DFT results

r2SCAN meta-GGA run on InO(OH) (space group Pmn21) finished: shear elastic modulus = 67.4 GPa, modulus of elasticity = 173 GPa, Poisson coefficient = 0.28, crystallographic density Dx = 6.12 g/cm3, inverse volume compressibility = 132 GPa, AU = 0.32; vs expt.: density = 6.25 g/cm³ (X-ray density)
r2SCAN meta-GGA run on Ca8MgRh2 (space group C2/m) finished: 450 nm reflectance = 48 %, 550 nm reflectance = 59 %, 633 nm reflectance = 59 %, 650 nm reflectance = 59 %
r2SCAN meta-GGA run on Sc2CS (space group P6_3/mmc) finished: EFG Vzz (Sc) = 0.19 ×10²¹ V/m², quadrupole asymmetry parameter for scandium = 0.00, Sc quadrupolar coupling constant CQ (absolute value) = 1.01 MHz, maximum scandium nuclear quadrupole resonance (NQR) frequency = 0.216 MHz, EFG Vzz (C) = 0.31 ×10²¹ V/m², quadrupole asymmetry parameter for carbon = 0.00
r²SCAN+rVV10 run on Na2LiLaI6 (space group R3) finished: convex hull distance ΔE_hull = 46 meV per atom, cohesive energy = 3.21 eV atom⁻¹, crystallographic density Dx = 4.19 g/cm3, formation enthalpy with spin-orbit coupling = -1.509 eV atom⁻¹